Computed values

ZrPdIn (P-62c) | DFT-PBE | E$_{form}$: -0.6 eV atom⁻¹
ZrTaC2 (P4/mmm) | DFT-r2SCAN | E$_{form}$: -0.9 eV atom⁻¹
HfGeO4 (Cmmm), (100) surface, 13.1 Å film | DFT-PBE | surface ionization potential: 7.9 eV
RuPS (#14) | DFT-HSE06 | calculated bandgap: 1.2 eV